Compound & Space group & Functional & Result \\
\hline
Au$_2$GdSi$_2$ & P4/nmm, tetragonal & HSE & unit cell volume (Z = 2) 187.5 Å³ \\
C$_6$Ge$_3$Ta$_2$Ti & P3m1, trigonal & r²SCAN & unit cell volume (Z = 1) 155.3 Å³; volume per atom 12.94 Å³ \\